GGA-PBE gives NaLiCu2TiSe4 [P-42m, no. 111] a volume of the conventional unit cell (Z = 1) of 217.2 Å³ and a volume per atom of 24.14 Å³. GGA-PBE predicts that Sc2Hf5O13 [Cm, no. 8] has a volume of the conventional unit cell (Z = 2) of 568.0 Å³ and a volume per atom of 14.20 Å³. PET-OMAD-S (machine-learned potential) predicts that orthorhombic cesium lead bromide [Pnma, no. 62] has a cell volume V of 732.1 Å³ and a number of atoms in the cell of 20. PET-MAD-S 1.6 (machine-learned potential) predicts that HfZr2N3 [C2/m, no. 12] has a volume of the conventional unit cell of 144.1 Å³ and a number of atoms in the cell of 12. MACE-MPA-0 (machine-learned potential) predicts that Ti2WAl5 [Pmmm, no. 47] has a unit cell volume (8 atoms) of 124.4 Å³. r²SCAN predicts that Np3CmO8 [R-3m, no. 166] has a cell volume (hexagonal axes, 36 atoms) of 479.2 Å³. r²SCAN+rVV10 predicts that La2Te5 [Cmcm, no. 63] has a unit cell volume (Z = 4) of 899.1 Å³. vdW-DF3-opt1 predicts that La3N2 [R-3m] has a volume of the conventional unit cell (hexagonal axes) of 335.9 Å³ and a number of formula units Z of 3. r²SCAN gives Rb2ZrClI2Br3 [Fmm2, no. 42] a volume of the unit cell of 1350 Å³ and a number of atoms in the cell of 36. r²SCAN gives Ca3HfO5 [P-1] a unit cell volume (36 atoms) of 481.0 Å³ and a volume per atom of 13.36 Å³. r²SCAN+rVV10 predicts that GeSiTe3 [C2/m, no. 12] has a volume of the conventional unit cell of 628.6 Å³ and a number of formula units Z of 4. r²SCAN+D3(BJ) predicts that Te4O4SeS3 [Cm, no. 8] has a unit cell volume of 461.9 Å³, a number of atoms in the cell of 24 and a volume per atom of 19.25 Å³. MS0 gives Au5Al [P4/mmm, no. 123] a unit cell volume of 99.23 Å³ and a number of formula units Z of 1. PET-MAD-S 1.6 (machine-learned potential) predicts that Sc2GeMoO8 [I-4, no. 82] has a cell volume V of 254.0 Å³ and a number of atoms in the cell of 24. r²SCAN gives Li2TmScO4 [R-3m, no. 166] a unit cell volume (hexagonal axes) of 261.4 Å³, a number of formula units Z of 3 and a volume per atom of 10.89 Å³. r²SCAN predicts that Sc2Ir5GaB2 [P4/mbm, no. 127] has a unit cell volume (20 atoms) of 266.4 Å³.